RuC4O4F6 (P-1) by r²SCAN+rVV10 => elastic constant (C44) 9.9 GPa, elastic constant (C55) 10.5 GPa, elastic constant (C66) 11.5 GPa, elastic constant (C14) -0.5 GPa, elastic constant (C15) 3.3 GPa, elastic constant (C16) 1.1 GPa
Au2CaSiTe4 (I222) by r²SCAN+rVV10 => exfoliation energy without relaxing the layer 25.4 meV/Å², layer spacing in the crystal 4.52 Å, shortest contact between layers 3.44 Å
Au3Sb2 (Ibam) by DFT-r2SCAN => reflectance (450 nm) 64 %, reflectance (550 nm) 69 %, reflectance (633 nm) 70 %, reflectance (650 nm) 70 %
scandium indium aluminum nitride Sc3InAl3N7 (Cm), zirconium-for-scandium substitution (site 3 of 3), 1 in 9 by DFT-r2SCAN => substitution energy 1.4 eV
yttrium silver scandium oxide YAg2ScO4 (P-3m1), p-type carriers by HSE06+SOC => Seebeck coefficient at 300 K (doping 1e+18 per cm³) 769 μV/K, Seebeck coefficient at 300 K (doping 1e+19 per cm³) 571 μV/K, Seebeck coefficient at 300 K (doping 1e+20 per cm³) 373 μV/K, Seebeck coefficient at 300 K (doping 1e+21 per cm³) 181 μV/K
calcium gadolinium aluminum oxide CaGdAlO4 (I4mm) by DFT-HSE06 => calculated band gap 5.0 eV [expt.: CaGdAlO4 (I4/mmm): band gap 4.5 eV (single crystal)]
Ni-Ir-Zn-Ga compound Ni6IrZn3Ga2 (P1), (001) surface plane by DFT-r2SCAN (remark: on the NiIrZn2 side of (001), next to Ir) => barrier to splitting gaseous CH4 in r2SCAN 0.49 eV, barrier to splitting adsorbed CH4 in r2SCAN 0.56 eV, transition-state energy for splitting CH4 in r2SCAN 0.49 eV
lithium chromium oxide LiCrO2 (C2/m), -0.75% biaxial strain in the (001) plane by DFT-PBEsol => lattice constant a 4.817 Å, lattice constant b 2.883 Å, lattice constant c 5.096 Å, density 4.504 g/cm³, mean distance to the nearest neighbour 1.997 Å, shortest distance from O to its first shell of neighbours 1.978 Å